Task: estimate the Stillinger-Weber (force field) result for trigonal ZnS (P3m1).
Answer: conventional cell volume (48 atoms) 947.9 Å³

Q: What does TM give for cubic SrTiIrGa (F-43m)?
A: The conventional cell volume is 284.5 Å³ and the number of formula units Z is 4.

Task: estimate the PET-OMAD-S (machine-learned potential) result for trigonal Hf3Zr2RuN6 (P3m1).
Answer: cell volume 137.0 Å³ and number of formula units Z 1

Q: What does HSE06+D3 give for (H3O)Fe2O(AsF5)(AsF6)3F2 (C2/m)?
A: The unit cell volume is 2059 Å³ and the number of formula units Z is 4.

Q: What does r²SCAN give for tetragonal Ba3Y2O6 (I4/mmm)?
A: The unit-cell volume is 411.0 Å³, the number of atoms in the cell is 22 and the volume per atom is 18.68 Å³.

Q: What does GGA-PBEsol give for orthorhombic Hf4Zr3Ti (Pmn21)?
A: The cell volume V is 341.6 Å³, the number of formula units Z is 2 and the volume per atom is 21.35 Å³.

Task: estimate the r²SCAN result for Nb4Ni4Si7 (I4/mmm).
Answer: unit cell volume (Z = 4) 784.8 Å³

Task: estimate the optB86b-vdW result for monoclinic Te2Se (C2).
Answer: cell volume 180.3 Å³ and number of atoms in the cell 6

Task: estimate the r²SCAN result for tetragonal CaGa2SiN4 (I-42m).
Answer: unit cell volume 186.9 Å³, number of atoms in the cell 16 and volume per atom 11.68 Å³

Task: estimate the PET-OMAD-S (machine-learned potential) result for PtAu (Pm).
Answer: unit cell volume 127.2 Å³ and number of formula units Z 4

Q: What does GGA-PBEsol give for hexagonal RhAl (P-6m2)?
A: The unit-cell volume (Z = 1) is 27.70 Å³.

Task: estimate the r2SCAN+U result for monoclinic Y2Cu2O5 (P21/m).
Answer: unit-cell volume (Z = 2) 248.6 Å³

Task: estimate the LDA result for cubic Au2Zn (Fd-3m).
Answer: unit cell volume (Z = 8) 425.9 Å³

Task: estimate the GFN1-xTB (tight binding) result for trigonal ordered Ga0.5In0.5P (P3m1).
Answer: cell volume (8 atoms) 193.1 Å³

Task: estimate the r2SCAN+rVV10 result for half-Heusler LuPtSb.
Answer: cell volume V 270.4 Å³ and number of formula units Z 4

Q: What does PET-OMat-S (machine-learned potential) give for rhombohedral BaPdInAl (R3m)?
A: The unit cell volume (hexagonal axes, Z = 3) is 330.3 Å³.